{"compound": "Al₂Cd₂Te₅", "space_group": "C2", "method": "r²SCAN+rVV10", "density [g/cc]": 5.16, "energy above the convex hull of competing phases [meV per atom]": 13, "cohesive energy (E_coh) [eV/atom]": 3.05}
{"compound": "Ba3Bi2O", "space_group": "Cmcm", "method": "r²SCAN+rVV10", "shear modulus [GPa]": 18.7, "Young's modulus of elasticity [GPa]": 47.3, "Poisson's ratio": 0.26, "density [g/cc]": 6.67, "incompressibility K [GPa]": 32.0, "elastic anisotropy index Aᵁ": 0.52}